DFT results

compound; symmetry; method; result
CaCuScTeS2; Cmcm; r2SCAN; "volume of the unit cell 543.1 Å³; number of formula units Z 4; volume per atom 22.63 Å³"
NaLiMgTe2; P3m1; r2SCAN+D3(BJ); "volume of the unit cell 136.5 Å³; number of atoms in the cell 5"
SbSCl; P3m1; rev-vdW-DF2; volume of the unit cell (Z = 1) 79.00 Å³
Tl3Sc(PO4)2; P-3m1; r2SCAN; volume of the unit cell (14 atoms) 213.5 Å³